{"compound": "Y2Ru3Pt", "space_group": "R-3m", "method": "r2SCAN", "DOS(EF) (with SOC) [per eV per atom]": 0.56, "E_coh (SOC) [eV atom⁻¹]": 5.83}
{"compound": "Al₂As₃Ga₂Sb", "space_group": "Amm2", "method": "PBEsol", "reciprocal of the direction-averaged inverse hole effective mass [m₀]": 0.115, "G_VRH [GPa]": 37.34, "VRH Young's modulus [GPa]": 93.96, "maximum zone-centre vibrational frequency of the computational cell [1/cm]": 362.4, "isotropic Poisson ratio (VRH)": 0.258, "calculated Vickers hardness (empirical relation) [GPa]": 5.638}
{"compound": "Bi₂K₂OSc₂", "space_group": "I4/mmm", "method": "r²SCAN+rVV10", "atomic volume [Å3/atom]": 26.5}
{"compound": "Mg3ZrAu4", "space_group": "P4/mmm", "method": "r2SCAN", "shortest Mg–Au distance [Å]": 2.83, "shortest Zr–Au distance [Å]": 2.96}
{"compound": "Cu₂MgSnTe₄", "space_group": "I-42m", "method": "r²SCAN+rVV10 and r²SCAN", "11 component of the elastic stiffness tensor in Voigt notation [GPa]": 64.9, "12 component of the elastic stiffness tensor in Voigt notation [GPa]": 42.6, "13 component of the elastic stiffness tensor in Voigt notation [GPa]": 41.9, "33 component of the elastic stiffness tensor in Voigt notation [GPa]": 68.6, "44 component of the elastic stiffness tensor in Voigt notation [GPa]": 25.8, "66 component of the elastic stiffness tensor in Voigt notation [GPa]": 28.6}
{"compound": "SbH4PO4F6", "space_group": "C2/c", "method": "r²SCAN+rVV10", "zz component of the Sb electric-field-gradient tensor in its principal axis system [×10²¹ V/m²]": 3.86, "EFG asymmetry parameter η at the Sb site": 0.17, "magnitude of the Sb quadrupole coupling constant [MHz]": 50.6, "highest ν_NQR(Sb) [MHz]": 15.1, "zz component of the P electric-field-gradient tensor in its principal axis system [×10²¹ V/m²]": 2.04, "EFG asymmetry parameter η at the P site": 0.74}
{"compound": "MnPTa(112) slab", "space_group": "Pnma", "system": "terminated by MnP₂ over Ta", "method": "r2SCAN", "displacement of surface phosphorus atoms away from the middle of the slab [Å]": 0.07, "displacement of surface manganese atoms away from the middle of the slab [Å]": -0.03}
{"compound": "Sc7Bi", "space_group": "Fm-3m", "method": "r2SCAN", "average partial charge on bismuth by Bader partitioning [e]": -2.12}
{"compound": "Pt₄Rh(10-11) slab", "space_group": "R-3m", "system": "thickness t = 9.5 Å", "method": "r2SCAN", "surface energy γ [J/m²]": 2.06}
{"compound": "Al₂Fe₂Ir₂MnTi", "space_group": "C2", "method": "r2SCAN", "remark": "metallic, and in good metals electrons carry most of the heat", "Pugh ratio (K/G)": 2.26, "speed of longitudinal sound waves [km s⁻¹]": 5.09, "S-wave velocity VS [km s⁻¹]": 2.69, "average elastic wave velocity vm [km s⁻¹]": 3.00, "characteristic Debye temperature Θ [K]": 377, "κL,min [W/m·K]": 1.0}
{"compound": "Ba₂MnO₆Ta", "space_group": "Pnma", "method": "r²SCAN+U", "Pugh ratio (K/G)": 1.66, "speed of longitudinal sound waves [km s⁻¹]": 5.85, "S-wave velocity VS [km s⁻¹]": 3.38, "average elastic wave velocity vm [km s⁻¹]": 3.75, "characteristic Debye temperature Θ [K]": 470, "κL,min [W/m·K]": 1.2}
{"compound": "sulvanite-type Cu₃TaTe₄", "system": "Fe incorporated on the Ta sublattice (FeTa)", "method": "DD-RSH-CAM", "(1-/0) CTL above the VBM [eV]": 0.38, "(1-/0) CTL below the CBM [eV]": 1.47, "(2-/1-) CTL above the VBM [eV]": 0.97, "(2-/1-) CTL below the CBM [eV]": 0.89}
{"compound": "CO₅Sm₂", "space_group": "Cmcm", "method": "HSE06", "remark": "4f levels left out", "calculated min. direct gap [eV]": 5.71}
{"compound": "AlLiP₂S₆", "space_group": "C2/c", "method": "r2SCAN", "fixed-lattice dE_VBM/dT at 300 K [meV/K]": 0.31, "ZPR_v at fixed lattice constants [meV]": 113, "VBM renormalization at 300 K without thermal expansion [meV]": 167}
{"compound": "Ni₃RuSc₂", "space_group": "P6₃/mmc", "method": "r2SCAN", "Sc 3d partial density of states at the Fermi level per eV per Sc atom": 0.62, "Ni 3d partial density of states at the Fermi level per eV per Ni atom": 1.06, "Ru 4d partial density of states at the Fermi level per eV per Ru atom": 1.24}
{"compound": "Ir₂Mg₂Zn₃", "space_group": "C2/m", "method": "r2SCAN", "volume-normalised absorption cross-section of a small spherical particle in water over 400–700 nm [μm²/μm³]": 20, "volume-normalised absorption cross-section of a small spherical particle in water over 700–1350 nm [μm²/μm³]": 4.4}
{"compound": "Ba₂F₆Zn", "space_group": "P-3m1", "system": "under uniaxial strain of -0.75% in the [0001] direction", "method": "PBEsol", "remark": "without LO-TO splitting", "maximum zone-center phonon frequency (no LO-TO splitting) [1/cm]": 446}
{"compound": "CaInLa₂N", "space_group": "P4/mmm", "method": "r²SCAN+rVV10", "zz component of the N electric-field-gradient tensor in its principal axis system [×10²¹ V/m²]": 1.98, "EFG asymmetry parameter η at the N site": 0.00, "magnitude of the N quadrupole coupling constant [MHz]": 0.978, "highest ν_NQR(N) [MHz]": 0.734}
{"compound": "BaBiO2I", "space_group": "Pnma", "method": "Meep, on r²SCAN with the gap of HSE06", "polarization extinction ratio (PER) of the wire grid at 193 nm [dB]": 39.2, "optical transmission through the wire-grid polarizer (WGP) at 193 nm [%]": 25}
{"compound": "AuCl₄Rb", "space_group": "C2/c", "system": "positive charge carriers (holes)", "method": "HSE06+SOC", "remark": "The holes are so heavy that they may hop rather than move in bands, which the calculation assumes", "Seebeck coefficient S at T = 600 K and doping concentration 1e+18 cm⁻³ [uV/K]": 815, "Seebeck coefficient S at T = 600 K and doping concentration 1e+19 cm⁻³ [uV/K]": 616, "Seebeck coefficient S at T = 600 K and doping concentration 1e+20 cm⁻³ [uV/K]": 418, "Seebeck coefficient S at T = 600 K and doping concentration 1e+21 cm⁻³ [uV/K]": 218}
{"compound": "La₄PZn₅", "space_group": "P-1", "method": "r2SCAN", "crystal density [g/cm³]": 6.14, "decomposition energy (negative if stable) [meV per atom]": 31, "cohesive energy of the solid [eV atom⁻¹]": 3.29, "DOS at EF [per eV per atom]": 0.86}
{"compound": "Mg₂NSb", "space_group": "R-3m", "method": "HSE06", "calculated band gap including spin-orbit coupling [eV]": 0.00}
{"compound": "ReSe₄W", "system": "atomically thin sheet", "method": "TASK", "density of states within about 0.4 eV of the Fermi energy [states/eV per atom]": 0.364}
{"compound": "TmIn₃(100) deposited on Ti₂AlN(10-10)", "method": "r²SCAN+rVV10", "work of interfacial separation [J/m²]": 1.69, "shortest interatomic distance across the interface [Å]": 2.57, "V_CPD [eV]": -0.471}
{"compound": "Ta₃W₁₃", "space_group": "Amm2", "system": "Nb incorporated on the Ta sublattice (NbTa) (next to 2 Ta and 6 W), 1 out of 6", "method": "r2SCAN", "unit-cell edge length a [Å]": 6.376, "b [Å]": 9.021, "unit-cell parameter c [Å]": 9.028, "average distance from the impurity site to the 8 nearest atoms [Å]": 2.773, "relative change in volume per atom [%]": -0.006}
{"compound": "Bi₂Ca₂Mg", "space_group": "Ibam", "method": "HSE06", "calculated min. direct gap [eV]": 1.25, "calculated band gap including spin-orbit coupling [eV]": 0.74, "calculated smallest direct gap including spin–orbit coupling (SOC) [eV]": 0.74}
{"compound": "Fr₂SeSnTe₂", "space_group": "C2/m", "method": "r²SCAN+rVV10", "shortest Sn–Se distance [Å]": 2.63, "shortest Sn–Te distance [Å]": 2.69, "shortest Fr–Te distance [Å]": 3.76}
{"compound": "AgSnSr", "space_group": "Imm2", "method": "PBEsol", "longitudinal acoustic velocity (polycrystalline average) [km s⁻¹]": 3.664, "vt (polycrystal) [km s⁻¹]": 2.108, "Debye temperature from elastic constants [K]": 234.9}
{"compound": "KHgBiBr3Cl3", "space_group": "P1", "method": "PBEsol", "remark": "doubtful: it relaxed to a cell whose proportions differ from the given one's by over 8%; without LO-TO splitting", "maximum zone-center phonon frequency (no LO-TO splitting) [1/cm]": 232}
{"compound": "Ba2MgRh", "space_group": "R3m", "method": "r²SCAN+rVV10", "single-layer strain on separation from the parent crystal [%]": 0.4, "interlayer spacing in the crystal [Å]": 8.39, "shortest interlayer contact [Å]": 4.84}
{"compound": "Ag₂Au₂Se₄Si", "space_group": "I222", "method": "r²SCAN+rVV10", "total magnetic moment per atom [Bohr magnetons per atom]": 0.00}
{"compound": "Cs₂S₆Sc₂Ti", "space_group": "C2/m", "method": "r²SCAN+rVV10", "electron occupation of the 5p subshell per cesium atom": 6.0, "centre of gravity of the occupied Cs 5p states with respect to the top of the valence band [eV]": -8.41, "electron occupation of the 3d subshell per scandium atom": 1.6, "electron occupation of the 3d subshell per titanium atom": 2.5, "electron occupation of the 3p subshell per sulfur atom": 4.9, "centre of gravity of the occupied S 3p states with respect to the top of the valence band [eV]": -2.13}